Computed values

Within DFT (r2SCAN), RhSi₃P₃ (space group P2₁) (remark: signs depend on the cell's orientation) is found to have an e34 coefficient of -0.01 C m⁻² and an e36 coefficient of -0.06 C m⁻².

Se₂S (space group C2) was studied in r2SCAN+rVV10 and r2SCAN (remark: signs depend on the cell's orientation), where its e34 coefficient equals -0.15 C m⁻² and its e36 coefficient equals -0.03 C m⁻².

CaLaAlO₄ (space group I4mm) was studied in DFT (r2SCAN) (remark: signs depend on the cell's orientation), where its e15 coefficient equals -0.32 C m⁻², its e31 coefficient equals 0.40 C m⁻² and its e33 coefficient equals -2.41 C m⁻².

Within DFT (r2SCAN), CsMoO₂(NO₃)₃ (space group C2) (remark: signs depend on the cell's orientation) is found to have an e34 coefficient of -0.01 C m⁻² and an e36 coefficient of -0.02 C m⁻².

Within r2SCAN+U and HSE06, LaMgMnSnO₆ (space group Pc) (remark: signs depend on the cell's orientation) is found to have an e11 coefficient of 0.03 C m⁻², an e12 coefficient of -0.24 C m⁻², an e13 coefficient of -0.57 C m⁻², an e15 coefficient of -0.14 C m⁻², an e24 coefficient of -0.10 C m⁻² and an e26 coefficient of -0.35 C m⁻².